monoclinic Ca₂O₂Cl₃ (space group C2/m) was studied in HSE06 hybrid DFT (remark: without LO-TO splitting), where its top optical phonon equals 1229 cm⁻¹. Within r2SCAN meta-GGA, orthorhombic Fr₂TlF₃ (space group Cmcm) (remark: without LO-TO splitting) is found to have a top optical phonon of 295 cm⁻¹. Within r²SCAN+rVV10, rhombohedral Ta₂W₂O₁₁ (space group R-3m) (remark: has imaginary modes; without LO-TO splitting) is found to have a top optical phonon of 1078 cm⁻¹. hexagonal BI₃ (space group P6₃/m) (at p = 4 GPa) was studied in vdW-DF-C09 (remark: without LO-TO splitting), where its top optical phonon equals 693 cm⁻¹. Within DFT (PBEsol), monoclinic Cd₃In₃P₃Se₂S (space group Cm) (at p = 0.5 GPa) (remark: without LO-TO splitting) is found to have a top optical phonon of 343 cm⁻¹. monoclinic NiW₃B₄ (space group Cm) was studied in MACE-MPA-0 (machine-learned potential) (remark: without LO-TO splitting), where its top optical phonon equals 569 cm⁻¹. Within DFT (PBEsol), cubic Cr₃Si (space group Fm-3m) (uniaxial strain ε = -1.6% along [001]) (remark: without LO-TO splitting) is found to have a top optical phonon of 392 cm⁻¹. Within PET-MAD-S 1.6+D3(BJ) (machine-learned potential), tetragonal RuO₄ (space group I-42m) (at p = 6 GPa) (remark: without LO-TO splitting) is found to have a top optical phonon of 960 cm⁻¹.